DFT results

At the r2SCAN+rVV10 level, CsPdTe (C2/m) shows a field gradient Vzz (Cs) of -4.90 ×10²¹ V/m², a field gradient's asymmetry (Cs) of 0.04, a quadrupole coupling size (Cs) of 0.407 MHz, a highest NQR line (Cs) of 0.087 MHz, a field gradient Vzz (Pd) of 4.60 ×10²¹ V/m² and a field gradient's asymmetry (Pd) of 0.88.